First-principles data

| Compound | Space group | Theory | Result |
|---|---|---|---|
| V5OsSi2 | P-4m2 | r2SCAN meta-GGA | lowest optical vibration 175 cm⁻¹; highest vibration at Γ, without the longitudinal shift 394 cm⁻¹; root-mean-square frequency of the vibrations 276 cm⁻¹ |
| tetragonal LuZn<sub>2</sub>Ga<sub>2</sub> intermetallic | I4/mmm | r2SCAN meta-GGA | lowest optical vibration 66 cm⁻¹; highest vibration at Γ, without the longitudinal shift 274 cm⁻¹; frequency of Lu with the other atoms held 74 cm⁻¹ |
| shandite Co<sub>3</sub>InSnS<sub>2</sub> | - | r2SCAN+rVV10 | lowest optical vibration 72 cm⁻¹; highest vibration at Γ, with the longitudinal shift 430 cm⁻¹ |
| K3Nb3O6(BO3)2 | P31m | r2SCAN+rVV10 | lowest optical vibration 80 cm⁻¹; highest vibration at Γ, with the longitudinal shift 1416 cm⁻¹; total width of the hyperbolic ranges 509 cm⁻¹; lowest polar vibration 80 cm⁻¹ |